Calculated properties

| Formula | Space group | Method | Plasma energy ħω_p [eV] | rms Fermi velocity ⟨v_F²⟩^(1/2) [×10⁵ m/s] | ρλ [×10⁻¹⁶ Ω m²] | Lowest plasma frequency ω_p [eV] | Largest principal value of ω_p [eV] | Electrical resistivity times electron mean free path (ρ·λ) for transport along the best axis [×10⁻¹⁶ Ω m²] |
|---|---|---|---|---|---|---|---|---|
| Sr3Rh2Pd2Sb4 | P-3m1 | r2SCAN+rVV10 | 4.27 | 6.02 | 18.5 | 0.43 | 5.22 | 12.4 |
| Ce2Ni3Os | R-3m | DFT (r2SCAN) | 3.19 | 2.38 | 12.3 | 3.18 | 3.19 | 12.1 |